LuBiO₃ [R3c] was studied in r2SCAN meta-GGA, where its volume of the unit cell (hexagonal axes, Z = 6) equals 457.5 Å³. Within MACE-MPA-0 (machine-learned potential), CaCuIn2 [Cmcm] is found to have a volume of the unit cell (16 atoms) of 363.4 Å³. Within r2SCAN+rVV10, GaB₂F₇ [C2] is found to have a volume of the unit cell of 275.6 Å³, a number of formula units Z of 2 and a volume per atom of 13.78 Å³. LaY₂AlO₆ [R3] was studied in r2SCAN meta-GGA, where its volume of the unit cell (hexagonal axes) equals 406.3 Å³, its number of formula units Z equals 3 and its volume per atom equals 13.54 Å³.